| formula | space group | theory | result |
|---|---|---|---|
| La₂SnO₅ | Pbam, no. 55 | r²SCAN | electron Frohlich coupling 1.58; electron polaron binding 103 meV; electron polaron mass 0.57 m_e; hole Frohlich coupling 3.49; hole polaron binding 236 meV; hole polaron mass 5.0 m_e |
| K3As | P63/mmc | r²SCAN+rVV10 and r²SCAN | electron Frohlich coupling 0.883; electron polaron binding 14 meV; electron polaron mass 0.17 m_e; mean longitudinal polar phonon 15 meV |
| TmWO₄Br | P1̄, no. 2 | r²SCAN | electron Frohlich coupling 4.22; electron polaron binding 185 meV; electron polaron mass 4.6 m_e; mean longitudinal polar phonon 41 meV |
| Sr₂CaWN₄ | Pmn2₁, no. 31 | r²SCAN | electron Frohlich coupling 2.42; electron polaron binding 136 meV; electron polaron mass 2.6 m_e; hole Frohlich coupling 2.58; hole polaron binding 144 meV; hole polaron mass 2.9 m_e |
| double perovskite LiBa₂ReO₆ | Fm3̄m, no. 225 | r²SCAN | electron Frohlich coupling 3.11; electron polaron binding 195 meV; electron polaron mass 2.1 m_e; hole Frohlich coupling 5.17; hole polaron binding 335 meV; mean longitudinal polar phonon 60 meV |
| Ba₂ThS₆ | P4₂/nmc, no. 137 | r²SCAN+rVV10 and r²SCAN | electron Frohlich coupling 2.29; electron polaron binding 67 meV; hole Frohlich coupling 2.70; hole polaron binding 80 meV |
| CuGaO2 | Pna21 | r²SCAN | electron Frohlich coupling 1.63; electron polaron binding 70 meV; electron polaron mass 1.1 m_e; mean longitudinal polar phonon 43 meV |
| KNa₃WO₅ | C2/m, no. 12 | r²SCAN | electron Frohlich coupling 9.49; hole Frohlich coupling 12.1; mean longitudinal polar phonon 48 meV |
| TeSe₄ | Cc, no. 9 | r²SCAN+rVV10 and r²SCAN | electron Frohlich coupling 1.08; electron polaron binding 17 meV |
| Nb(AsF6)F4 | P-1 | r²SCAN+rVV10 and r²SCAN | electron Frohlich coupling 16.7; hole Frohlich coupling 27.0; mean longitudinal polar phonon 44 meV |
| Sr₃WN₄ | Pmn2₁, no. 31 | r²SCAN | electron Frohlich coupling 2.26; electron polaron binding 117 meV; electron polaron mass 2.0 m_e; hole Frohlich coupling 3.12; hole polaron binding 162 meV; hole polaron mass 4.4 m_e |
| Pb₃TiO₅ | P2₁, no. 4 | r²SCAN | electron Frohlich coupling 2.63; electron polaron binding 119 meV; electron polaron mass 1.6 m_e; hole Frohlich coupling 3.33; hole polaron binding 153 meV; hole polaron mass 3.2 m_e |
| beta-Mg₂P₂O₇ | C2/m, no. 12 | r²SCAN | electron Frohlich coupling 2.58; electron polaron binding 191 meV; electron polaron mass 0.79 m_e; hole Frohlich coupling 6.16; mean longitudinal polar phonon 72 meV |
| 4H-AlN | P6₃mc, no. 186 | r²SCAN | electron Frohlich coupling 0.831; electron polaron binding 95 meV; electron polaron mass 0.53 m_e; hole Frohlich coupling 1.73; hole polaron binding 201 meV |
| Sr₃Al₂O₆ | I4/mmm, no. 139 | r²SCAN | electron Frohlich coupling 2.47; electron polaron binding 172 meV; electron polaron mass 1.1 m_e; mean longitudinal polar phonon 68 meV |
| Ba2YGaS5 | Cmc21 | r²SCAN+rVV10 and r²SCAN | electron Frohlich coupling 1.53; electron polaron binding 48 meV; electron polaron mass 0.48 m_e; hole Frohlich coupling 2.47; hole polaron binding 80 meV; hole polaron mass 1.8 m_e |